First-principles data

Compound & Symmetry & Theory & Result \\
\hline
TaCoAu2 & P4mm & r2SCAN meta-GGA & magnetic moment 0.00 μB/atom \\
Bi$_{2}$AlS$_{4}$Br & C2/m & r²SCAN+rVV10 shifted to the HSE06 gap & calculated onset–gap separation (E$_{onset}$ − E$_{gap}$) 0.23 eV; lowest photon energy with direct absorption coefficient α$_{dir}$ ≥ 10 μm⁻¹ 3.23 eV; direct-transition absorption coefficient α(589 nm) 0.00 per μm; ideal PCE at 0.5 μm absorber thickness (direct transitions only) 8.1 % \\